Task: estimate the PET-OMAD-S (machine-learned potential) result for rhombohedral ordered AlAs$_{0.5}$Sb$_{0.5}$ in No. 160.
Answer: cell volume (hexagonal axes) 311.3 Å³ and number of atoms in the cell 12

Task: estimate the PET-OMAD-S (machine-learned potential) result for rhombohedral TaBiS$_{2}$ in No. 166.
Answer: volume of the unit cell (hexagonal axes, Z = 3) 232.3 Å³

Q: What does PBE+D3(BJ) give for InGaSeTe in R3m?
A: The unit cell volume (hexagonal axes) is 355.2 Å³, the number of atoms in the cell is 12 and the volume per atom is 29.60 Å³.

Q: What does hybrid DFT (HSE06) give for YZrSb in I4/mmm?
A: The cell volume is 302.4 Å³ and the number of formula units Z is 4.

Q: What does AM05 give for hexagonal CuCs$_{3}$O in No. 194?
A: The cell volume V is 406.8 Å³, the number of formula units Z is 2 and the volume per atom is 40.68 Å³.

Q: What does DFT-PBEsol give for tetragonal Zn$_{2}$TeSe in No. 115?
A: The cell volume V is 201.0 Å³, the number of formula units Z is 2 and the volume per atom is 25.12 Å³.

Task: estimate the RPBE result for orthorhombic iron ditelluride.
Answer: cell volume (6 atoms) 131.3 Å³

Task: estimate the PET-OMat-S (machine-learned potential) result for tetragonal ZnCuFeMo in No. 99.
Answer: unit cell volume (Z = 1) 53.38 Å³

Q: What does r2SCAN+rVV10 give for Cs2KHTe in P4/mmm?
A: The unit cell volume is 184.7 Å³, the number of atoms in the cell is 5 and the volume per atom is 36.93 Å³.

Task: estimate the DFT (r2SCAN) result for orthorhombic Zn$_{3}$CdMg$_{2}$O$_{6}$ in No. 47.
Answer: unit cell volume (Z = 1) 123.4 Å³

Task: estimate the DFT (r2SCAN) result for monoclinic AgIrPr$_{2}$ in No. 11.
Answer: conventional cell volume (8 atoms) 207.8 Å³

Q: What does DFT (r2SCAN) give for hexagonal Ga$_{12}$O$_{17}$ in No. 194?
A: The unit cell volume is 693.1 Å³ and the number of atoms in the cell is 58.

Task: estimate the DFT-PBEsol result for monoclinic ordered Hg$_{0.75}$Mg$_{0.25}$S$_{0.25}$Se$_{0.75}$ in No. 6.
Answer: unit cell volume (8 atoms) 217.8 Å³

Task: estimate the r2SCAN+rVV10 result for orthorhombic PdAsSe in No. 60.
Answer: unit cell volume (Z = 8) 508.6 Å³

Q: What does DFT (LDA) give for monoclinic Al$_{2}$Se$_{3}$S$_{2}$ in No. 8?
A: The unit cell volume (14 atoms) is 304.1 Å³ and the volume per atom is 21.72 Å³.

Task: estimate the hybrid DFT (HSE06) result for trigonal Sn$_{2}$O in No. 164.
Answer: conventional cell volume (3 atoms) 57.86 Å³

Task: estimate the DFT-PBE result for NaCd2 in Fd-3m.
Answer: cell volume V 616.5 Å³ and number of formula units Z 8

Q: What does DFT (r2SCAN) give for monoclinic BaLiCsP$_{2}$O$_{7}$ in No. 14?
A: The unit cell volume (48 atoms) is 795.8 Å³.

Task: estimate the SevenNet-l3i5 (machine-learned potential) result for half-Heusler NiTiGe.
Answer: unit cell volume (Z = 4) 178.0 Å³ and volume per atom 14.84 Å³

Q: What does DFT-PBEsol give for trigonal Al$_{3}$CuPd$_{2}$ in No. 164?
A: The cell volume V (Z = 1) is 82.21 Å³.

Task: estimate the DFT (r2SCAN) result for Fe5Ni6Zn in Immm.
Answer: volume of the unit cell (Z = 2) 270.7 Å³

Q: What does PBEsol+D3(BJ) give for hexagonal barium sulphide (BaS) in No. 186?
A: The conventional cell volume is 289.2 Å³ and the number of formula units Z is 4.

Q: What does DFT (r2SCAN) give for CaZrSe3 in P21/m?
A: The unit cell volume (Z = 16) is 2213 Å³ and the volume per atom is 27.66 Å³.

Q: What does PET-OMat-S (machine-learned potential) give for hexagonal RuMoSi in No. 187?
A: The cell volume V is 42.25 Å³ and the number of formula units Z is 1.